{"formula": "RhIr2", "sg": "I4/mmm", "xc": "DFT-r2SCAN", "energy above hull [meV/atom]": 8, "cohesive energy [eV/atom]": 6.58, "states at Fermi level [per eV per atom]": 0.92, "unenhanced Sommerfeld coefficient [mJ/(mol K²)]": 6.54, "density [g/cm³]": 19.21, "formation energy with spin-orbit coupling [eV/atom]": -0.027}
{"formula": "SrIr2In9", "sg": "P6/mmm", "xc": "DFT-r2SCAN", "energy above hull [meV/atom]": 8, "cohesive energy [eV/atom]": 3.48, "states at Fermi level [per eV per atom]": 0.18, "unenhanced Sommerfeld coefficient [mJ/(mol K²)]": 5.2, "density [g/cm³]": 8.51, "formation energy with spin-orbit coupling [eV/atom]": -0.340}
{"formula": "Tl3MnSn2Se6", "sg": "C2/m", "xc": "r2SCAN+rVV10", "energy above hull [meV/atom]": 16, "cohesive energy [eV/atom]": 3.35, "states at Fermi level [per eV per atom]": 0.24, "unenhanced Sommerfeld coefficient [mJ/(mol K²)]": 6.7, "density [g/cm³]": 7.31, "formation energy with spin-orbit coupling [eV/atom]": -0.511}
{"formula": "Zr3Rh5", "sg": "Cmmm", "xc": "DFT-r2SCAN", "energy above hull [meV/atom]": 6, "cohesive energy [eV/atom]": 6.39, "states at Fermi level [per eV per atom]": 0.40, "unenhanced Sommerfeld coefficient [mJ/(mol K²)]": 7.60, "density [g/cm³]": 9.96}
{"formula": "Sc3NiRu2Ga3", "sg": "P-62m", "xc": "DFT-r2SCAN", "energy above hull [meV/atom]": 55, "cohesive energy [eV/atom]": 4.82, "states at Fermi level [per eV per atom]": 0.69, "unenhanced Sommerfeld coefficient [mJ/(mol K²)]": 14.58, "density [g/cm³]": 6.93}
{"formula": "Ti3NbMn", "sg": "C2/m", "xc": "DFT-r2SCAN", "energy above hull [meV/atom]": 81, "cohesive energy [eV/atom]": 4.71, "states at Fermi level [per eV per atom]": 0.92, "unenhanced Sommerfeld coefficient [mJ/(mol K²)]": 10.85, "density [g/cm³]": 5.93}
{"formula": "SrYMg4", "sg": "F-43m", "xc": "DFT-r2SCAN", "energy above hull [meV/atom]": 31, "cohesive energy [eV/atom]": 2.20, "states at Fermi level [per eV per atom]": 0.64, "unenhanced Sommerfeld coefficient [mJ/(mol K²)]": 9.06, "density [g/cm³]": 2.67}
{"formula": "PbLa3I3", "sg": "I4_132", "xc": "r2SCAN+rVV10", "energy above hull [meV/atom]": 0.0, "cohesive energy [eV/atom]": 4.25, "states at Fermi level [per eV per atom]": 0.45, "unenhanced Sommerfeld coefficient [mJ/(mol K²)]": 7.49, "density [g/cm³]": 6.16, "formation energy with spin-orbit coupling [eV/atom]": -1.369}
{"formula": "Ca4YPd5", "sg": "P4/mmm", "xc": "DFT-r2SCAN", "energy above hull [meV/atom]": 3, "cohesive energy [eV/atom]": 4.02, "states at Fermi level [per eV per atom]": 0.35, "unenhanced Sommerfeld coefficient [mJ/(mol K²)]": 8.3, "density [g/cm³]": 6.01}
{"formula": "AgInSbS4", "sg": "Imma", "xc": "DFT-r2SCAN", "energy above hull [meV/atom]": 38, "cohesive energy [eV/atom]": 3.20, "states at Fermi level [per eV per atom]": 0.41, "unenhanced Sommerfeld coefficient [mJ/(mol K²)]": 6.79, "density [g/cm³]": 4.83, "formation energy with spin-orbit coupling [eV/atom]": -0.395}
{"formula": "Pd3CuSb", "sg": "P21/m", "xc": "DFT-r2SCAN", "energy above hull [meV/atom]": 49, "cohesive energy [eV/atom]": 4.06, "states at Fermi level [per eV per atom]": 0.28, "unenhanced Sommerfeld coefficient [mJ/(mol K²)]": 3.30, "density [g/cm³]": 10.79, "formation energy with spin-orbit coupling [eV/atom]": -0.302}
{"formula": "YZr2Zn", "sg": "P4mm", "xc": "DFT-r2SCAN", "energy above hull [meV/atom]": 80, "cohesive energy [eV/atom]": 4.36, "states at Fermi level [per eV per atom]": 0.84, "unenhanced Sommerfeld coefficient [mJ/(mol K²)]": 7.92, "density [g/cm³]": 6.04}